First-principles data

Zr2TiVSi4 (Pmm2) | r²SCAN | unit-cell volume (8 atoms): 130.0 Å³ | volume per atom: 16.25 Å³
C₁₇H₁₁Cl₂N₃Zn (P1̄, #2) | r2SCAN+rVV10 | unit-cell volume: 741.9 Å³ | number of formula units Z: 2 | volume per atom: 10.91 Å³
Zr2Cu (I4/mcm) | r2SCAN+rVV10 | unit-cell volume: 225.6 Å³ | number of atoms in the cell: 12 | volume per atom: 18.80 Å³
InAgSeTe (Cc, #9) | HSE06 | unit-cell volume (Z = 4): 498.2 Å³ | volume per atom: 31.14 Å³
Ga₃InSb₂As₂ (Pmm2, #25) | PBEsol | unit-cell volume: 215.1 Å³ | number of formula units Z: 1
V₂BC (Amm2, #38) | r²SCAN | unit-cell volume (8 atoms): 68.43 Å³
Ti₂SiGe (Pm, #6) | r²SCAN | unit-cell volume: 61.32 Å³ | number of formula units Z: 1 | volume per atom: 15.33 Å³
NbAlPb₂O₆ (Fm3̄m, #225) | MACE-MPA-0 (machine-learned potential) | unit-cell volume: 502.7 Å³ | number of formula units Z: 4
In₂ZnLa₃ (P4/mmm, #123) | r²SCAN | unit-cell volume (6 atoms): 176.7 Å³
D024 Ni₃Ti | r²SCAN | unit-cell volume: 182.5 Å³ | number of formula units Z: 4
Ge3SiO8 (C2/m) | r²SCAN | unit-cell volume: 213.8 Å³ | number of formula units Z: 2
Pt₂Te₃S (P3̄m1, #164) | r2SCAN+D3(BJ) | unit-cell volume: 284.3 Å³ | number of formula units Z: 2